At the DFT (PBEsol) level, Au<sub>7</sub>Ag<sub>5</sub> (C2/m) shows a cell volume (24 atoms) of 403.8 Å³ and a volume per atom of 16.83 Å³.

At the rev-vdW-DF2 level, osmium hexafluoride (OsF<sub>6</sub>) (P-31m) shows a conventional cell volume (Z = 1) of 96.83 Å³ and a volume per atom of 13.83 Å³.

According to r2SCAN meta-GGA, Ca2Zn4AlGa3 (C222) has a cell volume V of 375.9 Å³ and a number of atoms in the cell of 20.

According to DFT (PBE), Cs<sub>2</sub>Pb<sub>2</sub>I<sub>5</sub>Br (I4/mmm) has a cell volume V (20 atoms) of 1015 Å³.

At the r2SCAN+rVV10 level, AlGePo (R-3m) shows a conventional cell volume (hexagonal axes, Z = 6) of 532.4 Å³.

According to DFT (PBE), RbO<sub>4</sub>Cl (F-43m) has a cell volume (24 atoms) of 475.1 Å³.

According to r2SCAN meta-GGA, Sc4C3 (I-43d) has a cell volume V (Z = 4) of 373.5 Å³.

At the r2SCAN meta-GGA level, LaTcRh<sub>2</sub>Ga<sub>2</sub> (Cmmm) shows a conventional cell volume of 213.8 Å³, a number of atoms in the cell of 12 and a volume per atom of 17.82 Å³.